First-principles data

r2SCAN+rVV10 gives hexagonal Ti₅Ga₃ in P6₃/mcm, hexagonal a volume of the unit cell (Z = 2) of 261.0 Å³.
r2SCAN+rVV10 predicts that monoclinic Cd₄SiSe₆ in Cc, monoclinic has a volume of the unit cell (44 atoms) of 1146 Å³ and a volume per atom of 26.04 Å³.
MACE-MPA-0 (machine-learned potential) gives rhombohedral InAlS₃ in R3c, rhombohedral a volume of the unit cell (hexagonal axes) of 595.3 Å³, a number of atoms in the cell of 30 and a volume per atom of 19.84 Å³.
r²SCAN gives Ga2VO4 in Imma a volume of the unit cell (Z = 4) of 291.5 Å³ and a volume per atom of 10.41 Å³.